First-principles data

[HSE06] indium niobate (P2/c): average bond length from In to its 6 closest atoms = 2.171 Å